ordered Ga0.2Al0.8P0.8As0.2 (space group R3m) by HSE12 -> calculated band gap 2.31 eV
BaSb2B4O12 (space group C2/c), conduction electrons by r²SCAN + SOC -> Seebeck coefficient at 300 K (doping 1e+18 per cm³) -446 μV/K, Seebeck coefficient at 300 K (doping 1e+19 per cm³) -252 μV/K, Seebeck coefficient at 300 K (doping 1e+20 per cm³) -93 μV/K
MnGa2O4 (space group Fd-3m) by r²SCAN+U -> magnetic moment 0.00 μB/atom
Cr2MnFeN (chromium manganese iron nitride) (space group P4/mmm) by r2SCAN -> electrons per atom (filled shells, N 2p) 4.2, band centre from the Fermi level (filled shells, N 2p) -6.77 eV
chalcopyrite AgGaS2 (space group I-42d), S vacancy by r²SCAN with HSE06 band edges -> transition level above valence band (+2/0) 0.68 eV, transition level below conduction band (+2/0) 1.57 eV, transition level above valence band (0/-1) 1.74 eV, transition level below conduction band (0/-1) 0.51 eV, transition level above valence band (-1/-2) 2.19 eV, transition level below conduction band (-1/-2) 0.06 eV
In2GaN2As (space group P3m1), cell parameters taken from In2AlN2As by r2SCAN -> mean distance to the nearest neighbour 2.135 Å, mean distance from the Ga site to its first shell of neighbours 1.933 Å
intermetallic ZrSn2 (space group P6422) by MACE-MPA-0 (machine-learned potential) (remark: without LO-TO splitting) -> highest zone-center phonon 189 cm-1
Ba2Se3 (barium selenide) (space group C2/m) by r²SCAN+rVV10 shifted to the HSE06 gap -> refractive index at 589 nm (along b) 2.32, refractive index at 589 nm (at 30° from c) 2.35, refractive index at 589 nm (at 40° from a) 4.00